At the r²SCAN level, intermetallic Zn$_7$Al [No. 139] shows a Zn-3d N(E$_F$) per eV per Zn atom of 0.010 and an Al-3p N(E$_F$) per eV per Al atom of 0.33.
According to r2SCAN+rVV10, C$_{11}$H$_6$F$_5$NO$_2$ [No. 2] has an electric field gradient (EFG) V$_{zz}$ at nitrogen nuclei of -9.55 ×10²¹ V/m², an asymmetry parameter of the electric field gradient at N of 0.20, a N quadrupolar coupling constant C$_Q$ (absolute value) of 4.72 MHz and a highest NQR transition frequency for N of 3.77 MHz.
According to r2SCAN+U and HSE06, Ni₂CuTeO₆ [P1] (remark: signs depend on the cell's orientation) has a piezoelectric tensor component e$_{31}$ of -0.14 C/m², a piezoelectric tensor component e$_{32}$ of 0.01 C/m², a piezoelectric tensor component e$_{33}$ of -0.19 C/m², a piezoelectric tensor component e$_{34}$ of -0.64 C/m², a piezoelectric tensor component e$_{35}$ of 0.13 C/m² and a piezoelectric tensor component e$_{36}$ of -0.06 C/m².
According to r²SCAN, Fe7Ga [I4/mmm] has a computed electronic band gap of 0.0 eV.